tetragonal Mg2CdZnTe4 (I-42m); DFT (PBEsol); unit cell volume 1029 Å³; number of formula units Z 4